trigonal CuTe2Y in P3m1, trigonal
functional: the study of doping limits (r2SCAN+rVV10, against HSE06's band edges)
p-type doping limit above the valence-band top: -0.19 eV
n-type doping limit below the conduction-band bottom: 0.933 eV

monoclinic AlCl6I3 in C2/c, monoclinic
functional: the study of doping limits (r2SCAN+rVV10, against HSE06's band edges)
p-type doping limit above the valence-band top: 0.22 eV

SnSbSe2Cl in C2/m
functional: the study of doping limits (r2SCAN+rVV10, against HSE06's band edges)
p-type doping limit above the valence-band top: 0.12 eV

tetragonal B2C2Sr in I4/mcm, tetragonal
functional: the study of doping limits (r2SCAN, against HSE06's band edges)
p-type doping limit above the valence-band top: 0.06 eV
n-type doping limit below the conduction-band bottom: -1.76 eV

tetragonal AsIn2P in I-42d, tetragonal
functional: the study of doping limits (r2SCAN, against HSE06's band edges)
p-type doping limit above the valence-band top: -0.51 eV
n-type doping limit below the conduction-band bottom: -1.14 eV

trigonal In3Se11W4 in P-3, trigonal
functional: the study of doping limits (r2SCAN+rVV10, against HSE06's band edges)
p-type doping limit above the valence-band top: -1.40 eV

orthorhombic AlAsSZn in Pmn21, orthorhombic
functional: the study of doping limits (r2SCAN+rVV10, against HSE06's band edges)
p-type doping limit above the valence-band top: 0.30 eV
n-type doping limit below the conduction-band bottom: 0.94 eV